DFT results

HSE gives V4O7F5 in P1, No. 1 a computed band gap of 2.71 eV.

HSE gives ZrRhGa in P63/mmc, No. 194 a lowest optical phonon at the zone centre (negative if imaginary) of 92.50 cm⁻¹.

r²SCAN predicts that La4Ag3Zn2 in P-3m1, No. 164 has a resistivity times mean free path along worst axis of 27.5 ×10⁻¹⁶ Ω m².

r2SCAN+U gives TlSr4Fe2O9 in Fmm2 a sizes of spin moments (with spin-orbit coupling, Fe) of 3.63 μB.